Within r2SCAN+rVV10, K3NdTb2S6 (C2/m) (remark: 4f levels left out) is found to have an energy above the ground-state hull of 3 meV/atom and a density of 4.07 g/cm³.
Within r2SCAN+U, CoTiWO6 (P-31c) is found to have an energy above the ground-state hull of 79 meV/atom and a density of 6.52 g/cm³.
Within r2SCAN+rVV10, Cs2GeTeS2 (C2/m) is found to have an energy above the ground-state hull of 10 meV/atom, a cohesion energy of 3.42 eV atom⁻¹, a density of 3.99 g/cm³ and a heat of formation with spin-orbit effects included of -1.037 eV atom⁻¹.
Sr2RhF7 (P2_1/c) was studied in r²SCAN, where its energy above the ground-state hull equals 0.0 meV/atom, its cohesion energy equals 4.81 eV atom⁻¹ and its density equals 4.92 g/cm³.
Within r²SCAN, Li4PdGeO6 (C2) is found to have an energy above the ground-state hull of 0.0 meV/atom, a cohesion energy of 4.41 eV atom⁻¹ and a density of 4.81 g/cm³.
BaCu2ZrSe4 (I222) was studied in r2SCAN+rVV10, where its energy above the ground-state hull equals 136 meV/atom, its cohesion energy equals 4.57 eV atom⁻¹ and its density equals 5.27 g/cm³.
Ge2SiF8 (C2/m) was studied in r2SCAN+rVV10, where its energy above the ground-state hull equals 30 meV/atom, its cohesion energy equals 4.55 eV atom⁻¹ and its density equals 3.67 g/cm³.
Within r2SCAN+U, RbCrF4 (C2/c) is found to have an energy above the ground-state hull of 1 meV/atom and a density of 4.00 g/cm³.
YSnBr5 (P2_1/m) was studied in r2SCAN+rVV10, where its energy above the ground-state hull equals 38 meV/atom, its cohesion energy equals 3.71 eV atom⁻¹, its density equals 4.62 g/cm³ and its heat of formation with spin-orbit effects included equals -1.528 eV atom⁻¹.
Within r2SCAN+rVV10, BaSr2SnS4 (Imma) is found to have an energy above the ground-state hull of 86 meV/atom, a cohesion energy of 4.66 eV atom⁻¹, a density of 4.14 g/cm³ and a heat of formation with spin-orbit effects included of -1.921 eV atom⁻¹.
Within r2SCAN+U, Ca3Ni2Si4O14 (C2/c) is found to have an energy above the ground-state hull of 34 meV/atom and a density of 3.63 g/cm³.
Within r2SCAN+rVV10, BiOF (Pnma) is found to have an energy above the ground-state hull of 14 meV/atom, a cohesion energy of 4.09 eV atom⁻¹, a density of 9.49 g/cm³ and a heat of formation with spin-orbit effects included of -1.838 eV atom⁻¹. Measurements on BiOF (E0_1 type, P4/nmm) find a density of 9.1 g/cm³.
Within r²SCAN, Al2WO6 (P-31m) is found to have an energy above the ground-state hull of 35 meV/atom, a cohesion energy of 6.41 eV atom⁻¹, a density of 6.62 g/cm³ and a heat of formation with spin-orbit effects included of -2.825 eV atom⁻¹.
La3ScSe6 (Cmc2_1) was studied in r2SCAN+rVV10, where its energy above the ground-state hull equals 103 meV/atom, its cohesion energy equals 5.49 eV atom⁻¹ and its density equals 5.18 g/cm³.